ilmenite-type zinc metasilicate in R-3; PBE+rVV10L; cell volume V (hexagonal axes) 277.4 Å³; number of atoms in the cell 30; volume per atom 9.246 Å³
Lu2Ge2O5 in P-3m1; SevenNet-l3i5 (machine-learned potential) (remark: doubtful: it relaxed to a cell whose proportions differ from the given one's by over 8%); cell volume V (Z = 1) 128.8 Å³; volume per atom 14.31 Å³
TaNb2Ru9 in P4/mmm; PET-MAD-S 1.6 (machine-learned potential); cell volume V 174.6 Å³; number of formula units Z 1
Ba3Sn2 in R-3; hybrid DFT (HSE06); cell volume V (hexagonal axes, Z = 9) 2039 Å³
O8Sr6Zr in Fm-3m; DFT (r2SCAN); cell volume V (60 atoms) 1044 Å³
platinum(IV) sulfide in P6_3mc; r²SCAN+rVV10; cell volume V (6 atoms) 115.9 Å³
AgIrTi4 in P4/mmm; r²SCAN-L; cell volume V 98.56 Å³; number of atoms in the cell 6; volume per atom 16.43 Å³
AsGa3In3P4Sb in Pm; DFT-PBE; cell volume V 306.4 Å³; number of formula units Z 1
Ba2ZnTeO6 in Fm-3m; MACE-MPA-0 (machine-learned potential); cell volume V 569.7 Å³; number of atoms in the cell 40
CuIn2Pd4Y in R-3m; DFT (r2SCAN); cell volume V (hexagonal axes) 417.6 Å³; number of atoms in the cell 24
Ag2I4Mg in I-42m; r²SCAN+rVV10; cell volume V (14 atoms) 508.9 Å³
CLa2RhZn in P4/mmm; PET-MAD-S 1.6 (machine-learned potential); cell volume V (5 atoms) 111.0 Å³
CdVCl4 in C2/m; r²SCAN+U+rVV10; cell volume V (12 atoms) 278.4 Å³
Be5NbO6 in C2/m; hybrid DFT (HSE06); cell volume V (24 atoms) 188.9 Å³
BiInSn2 in Pmmn; r²SCAN+rVV10; cell volume V 292.4 Å³; number of atoms in the cell 8
InGa2N2As in P3m1; vdW-DF-cx; cell volume V 100.5 Å³; number of atoms in the cell 6
Ba2Se6TiZr in Pmm2; SevenNet-l3i5 (machine-learned potential); cell volume V 283.3 Å³; number of formula units Z 1
C3Cr5Mg2 in Pm; DFT (r2SCAN); cell volume V (Z = 8) 927.2 Å³
AsIn4NP2 in Pm; DFT (LDA); cell volume V 181.7 Å³; number of formula units Z 1
AlCV2 in R-3m; r²SCAN+SOC; cell volume V (hexagonal axes, 12 atoms) 144.9 Å³; volume per atom 12.07 Å³
M'-yttrium tantalate in P2/c; SevenNet-l3i5 (machine-learned potential); cell volume V 152.4 Å³; number of atoms in the cell 12
Co3Mo2 in R-3m; DFT-PBEsol; cell volume V (hexagonal axes, Z = 3) 187.0 Å³
Ag7EuIn7Se4Te12Zn in P1; r²SCANh; cell volume V (Z = 1) 1038 Å³; volume per atom 32.44 Å³
CaCr3Li4O12 in I-4; DFT (r2SCAN); cell volume V 521.6 Å³; number of formula units Z 2; volume per atom 13.04 Å³
palmierite-type Ba3Nb2O8 in R-3m; r²SCAN+rVV10; cell volume V (hexagonal axes, 39 atoms) 668.1 Å³; volume per atom 17.13 Å³
Fe7N2Tl in P4/mmm; WC; cell volume V (Z = 1) 108.5 Å³
B2 RuAl in Pm-3m; DFT-PBEsol; cell volume V 26.36 Å³; number of formula units Z 1
IrPS in P213; DFT (r2SCAN); cell volume V 182.0 Å³; number of atoms in the cell 12; volume per atom 15.17 Å³
Mn4NbW in P-3m1; DFT-PBEsol; cell volume V (Z = 2) 148.2 Å³
SrNiF6 in R-3m; PET-MAD-S 1.6 (machine-learned potential); cell volume V (hexagonal axes) 291.5 Å³; number of atoms in the cell 24
AgAl5GaSr in P4mm; hybrid DFT (HSE06); cell volume V (8 atoms) 163.1 Å³
Au2PdZn6 in C2/m; DFT-PBEsol; cell volume V 260.0 Å³; number of formula units Z 2; volume per atom 14.44 Å³